Simulation summary

formula  space group  case  theory  remark  result  lab value
monoclinic barium gadolinium zirconium oxide Ba₂GdZrO₆  C2/m, No. 12  -  r²SCAN  -  ΔE_hull 82 meV per atom; cohesive energy of the solid 6.33 eV/atom; D(E_F) 0.64 per eV per atom; Sommerfeld constant without mass enhancement 15.0 mJ/(mol K²); theoretical density 6.46 g/cc  -
tetragonal zinc manganese tungsten oxide ZnMnWO₆  P4₂nm, No. 102  -  r2SCAN+U  -  Cv (T = 50 K) 19.8 J/(mol K); Cv (T = 100 K) 60.3 J/(mol K); Cv (T = 200 K) 126.9 J/(mol K); Cv (T = 298 K) 165.6 J/(mol K); Cv (T = 600 K) 206.1 J/(mol K); Cv (T = 1000 K) 216.9 J/(mol K)  -
trigonal titanium bromide TiBr₂  P3̄m1, No. 164  -  r2SCAN+U+rVV10  -  entropy of lattice vibrations at 50 K 16.2 J/(mol K); entropy of lattice vibrations at 100 K 45.0 J/(mol K); entropy of lattice vibrations at 200 K 87.6 J/(mol K); entropy of lattice vibrations at 298 K 115.5 J/(mol K); entropy of lattice vibrations at 600 K 166.5 J/(mol K); entropy of lattice vibrations at 1000 K 204.6 J/(mol K)  standard entropy = 119.7 J/(mol K) (298 K)
NaCrSi2O6  C2/c  -  r2SCAN+U  -  Cv (T = 50 K) 13 J/(mol K); Cv (T = 100 K) 53 J/(mol K); Cv (T = 200 K) 122 J/(mol K); Cv (T = 298 K) 163 J/(mol K); Cv (T = 600 K) 217 J/(mol K); Cv (T = 1000 K) 237 J/(mol K)  -
orthorhombic yttrium nickel germanide Y₂NiGe₄  Amm2, No. 38  -  r²SCAN  -  ΔE_hull 0.0 meV per atom; cohesive energy of the solid 4.78 eV/atom; D(E_F) 0.32 per eV per atom; Sommerfeld constant without mass enhancement 5.25 mJ/(mol K²); theoretical density 6.49 g/cc  -
rhombohedral ruthenium silicide RuSi  R3̄m, No. 166  -  PBEsol+DMFT  -  Sommerfeld coefficient γ 0.630 mJ/(mol K²)  -
orthorhombic C₂Ca₆CoN₇  P2₁2₁2, No. 18  -  r²SCAN  -  Cv (T = 50 K) 43 J/(mol K); Cv (T = 100 K) 142 J/(mol K); Cv (T = 200 K) 254 J/(mol K); Cv (T = 298 K) 304 J/(mol K); Cv (T = 600 K) 358 J/(mol K); Cv (T = 1000 K) 379 J/(mol K)  -
rhombohedral CaGeNi₃O₈  R3̄m, No. 166  double counting: following, bands: pbesol, kelvin: 600  PBEsol+DMFT at 600 K  -  share of the density of states projected onto magnetic ions at the poorer gap edge in dynamical mean-field theory (0 if there is no gap or a wide band sets it) 0.00 %; electronic heat capacity coefficient by DMFT 68 mJ/(mol K²)  -
tetragonal hafnium cobalt germanide HfCoGe₂  P4/nmm, No. 129  -  PBEsol+DMFT  -  Sommerfeld coefficient γ 6.180 mJ/(mol K²)  -
double perovskite AgCs₂F₆In  Fm3̄m, No. 225  -  r2SCAN, quasi-harmonic to first order, at constant pressure, with the electrons' part, if any  -  C_p(300 K) from r2SCAN 235 J/(mol K)  -
rhombohedral palladium telluride Pd₃Te₈  R3̄, No. 148  +0.8% [0001] uniaxial strain  PBEsol+DMFT  -  Sommerfeld coefficient γ 13.42 mJ/(mol K²)  -
orthorhombic barium manganese telluride Ba₂MnTe₃  Pnma, No. 62  -  a learned potential, quasi-harmonic to first order, at constant pressure, without any electrons' part, on a structure that the potential relaxed and DFT didn't  -  heat capacity at constant pressure at 300 K by a learned potential 149.4 J/(mol K)  -
hexagonal hafnium cobalt phosphide HfCoP  P6̄2m, No. 189  -  PBEsol+DMFT  -  Sommerfeld coefficient γ 4.737 mJ/(mol K²)  -
Hf2NiIr5  Pbam  -  r²SCAN  -  ΔE_hull 6 meV per atom; cohesive energy of the solid 7.41 eV/atom; D(E_F) 0.56 per eV per atom; Sommerfeld constant without mass enhancement 10.56 mJ/(mol K²); theoretical density 19.11 g/cc; formation energy per atom including spin-orbit coupling -0.783 eV/atom  -
amorphous Sb42As11Se47  -  -  r2SCAN+rVV10  a learned potential made the glass  vibrational entropy at 300 K 5.39 k_B per atom; zero-point vibrational energy (ZPVE) 22.0 meV per atom  -
tetragonal Hf-Ni-Cu compound Hf₄NiCu  P4/mmm, No. 123  -  r²SCAN  -  ΔE_hull 26 meV per atom; cohesive energy of the solid 5.88 eV/atom; D(E_F) 0.62 per eV per atom; Sommerfeld constant without mass enhancement 8.82 mJ/(mol K²); theoretical density 12.76 g/cc; E_coh (SOC) 5.64 eV/atom  -
monoclinic W-Co-Rh compound WCo₄Rh₄  Cm, No. 8  -  PBEsol+DMFT  -  Sommerfeld coefficient γ 50.715 mJ/(mol K²)  -
CaCu5Ga7  Imm2  -  r²SCAN  -  ΔE_hull 19 meV per atom; cohesive energy of the solid 3.41 eV/atom; D(E_F) 0.27 per eV per atom; Sommerfeld constant without mass enhancement 8.2 mJ/(mol K²); theoretical density 7.29 g/cc  -
fcc Ir  Fm-3m  -  Eliashberg theory (on r2SCAN's linear response, with PBEsol's spin-orbit correction)  -  Sommerfeld coefficient γ (r2SCAN, SOC-corrected where applicable) 2.93 mJ/(mol K²); superconducting transition temperature from anisotropic Eliashberg theory in r2SCAN, including any correction for spin-orbit coupling 0.7 K; r2SCAN electron-phonon coupling constant λ including any spin-orbit correction 0.43; superconducting critical temperature T_c (isotropic Migdal–Eliashberg, r2SCAN, with any spin–orbit coupling correction) 0.6 K; intrinsic London penetration depth from r²SCAN, with any correction for spin-orbit coupling 23 nm; r2SCAN superconducting coherence length in the clean limit, including any spin-orbit correction 1302 nm  Sommerfeld coefficient = 3.1 mJ/(mol K²) (fcc)
tetragonal Nb-Mo-Ru compound Nb₂MoRu  P4/mmm, No. 123  -  r²SCAN  -  ΔE_hull 0.0 meV per atom; cohesive energy of the solid 6.48 eV/atom; D(E_F) 0.35 per eV per atom; Sommerfeld constant without mass enhancement 3.28 mJ/(mol K²); theoretical density 9.82 g/cc  -
β-SiZr  -  -  PET-OMAD-S (machine-learned potential)  -  frequency of the lowest Γ-point optical mode (negative values denote imaginary frequencies) 150.9 cm^-1; α_V/3 (300 K) 8.429 ppm/°C; mean Gruneisen parameter ⟨γ⟩ (300 K) 1.589; C_p at 300 K 44.52 J/(mol K); third-law entropy at 298.15 K 49.16 J/(mol K)  SiZr (phase not stated): linear thermal expansion coefficient = 8.3 10⁻⁶/K
orthorhombic Fe-Ni-Ir compound FeNi₅Ir₂  Pbam, No. 55  -  r²SCAN  -  ΔE_hull 50 meV per atom; cohesive energy of the solid 5.30 eV/atom; D(E_F) 0.91 per eV per atom; Sommerfeld constant without mass enhancement 17.20 mJ/(mol K²); theoretical density 12.91 g/cc; formation energy per atom including spin-orbit coupling -0.030 eV/atom  -
tetragonal scandium ruthenium zinc carbide Sc₂RuZnC  P4/mmm, No. 123  -  r²SCAN  -  ΔE_hull 29 meV per atom; cohesive energy of the solid 5.22 eV/atom; D(E_F) 0.24 per eV per atom; Sommerfeld constant without mass enhancement 2.90 mJ/(mol K²); theoretical density 5.61 g/cc  -
tetragonal Ba-Sr-Mg compound Ba₆SrMg  I4/mmm, No. 139  -  r²SCAN  -  ΔE_hull 61 meV per atom; cohesive energy of the solid 1.94 eV/atom; D(E_F) 0.78 per eV per atom; Sommerfeld constant without mass enhancement 14.72 mJ/(mol K²); theoretical density 3.30 g/cc  -
orthorhombic BeCdSeTe  I2₁2₁2₁, No. 24  -  PET-OMAD-S (machine-learned potential)  -  frequency of the lowest Γ-point optical mode (negative values denote imaginary frequencies) 51.74 cm^-1; α_V/3 (300 K) 8.458 ppm/°C; mean Gruneisen parameter ⟨γ⟩ (300 K) 0.905; C_p at 300 K 90.40 J/(mol K); third-law entropy at 298.15 K 139.36 J/(mol K)  -
tetragonal scandium zirconium titanium oxide Sc₂ZrTiO  P4/mmm, No. 123  -  r²SCAN  -  ΔE_hull 73 meV per atom; cohesive energy of the solid 5.47 eV/atom; D(E_F) 0.78 per eV per atom; Sommerfeld constant without mass enhancement 9.20 mJ/(mol K²); theoretical density 4.61 g/cc  -
monoclinic strontium gallium tantalum oxide SrGaTaO₅  C2/c, No. 15  -  r²SCAN  -  entropy of lattice vibrations at 50 K 14.4 J/(mol K); entropy of lattice vibrations at 100 K 46.4 J/(mol K); entropy of lattice vibrations at 200 K 113.6 J/(mol K); entropy of lattice vibrations at 298 K 168.8 J/(mol K); entropy of lattice vibrations at 600 K 288.8 J/(mol K); entropy of lattice vibrations at 1000 K 385.6 J/(mol K)  -
hexagonal molybdenum gallium carbide Mo₃GaC₂  P6₃/mmc, No. 194  in the unit cell of Cr₃GaC₂  PBEsol+DMFT  -  Sommerfeld coefficient γ 8.370 mJ/(mol K²)  -
orthorhombic yttrium titanium boride YTiB₄  Pmmm, No. 47  -  GGA-PBEsol  -  α_V/3 (300 K) 5.792 ppm/°C; mean Gruneisen parameter ⟨γ⟩ (300 K) 1.318; C_p at 300 K 99.96 J/(mol K); third-law entropy at 298.15 K 75.06 J/(mol K)  -
monoclinic Ta-Ni compound Ta₅Ni  C2/m, No. 12  -  r²SCAN  -  ΔE_hull 108 meV per atom; cohesive energy of the solid 7.43 eV/atom; D(E_F) 0.80 per eV per atom; Sommerfeld constant without mass enhancement 11.28 mJ/(mol K²); theoretical density 15.82 g/cc; formation energy per atom including spin-orbit coupling -0.026 eV/atom  -
CaAu10Ga2  Fmmm  -  r²SCAN  -  ΔE_hull 42 meV per atom; cohesive energy of the solid 3.47 eV/atom; D(E_F) 0.27 per eV per atom; Sommerfeld constant without mass enhancement 8.3 mJ/(mol K²); theoretical density 14.53 g/cc; formation energy per atom including spin-orbit coupling -0.239 eV/atom  -
amorphous Sb₄₉Te₂₉Se₂₂  -  -  r2SCAN+rVV10  a learned potential made the glass  vibrational entropy at 300 K 5.83 k_B per atom; zero-point vibrational energy (ZPVE) 18.5 meV per atom  -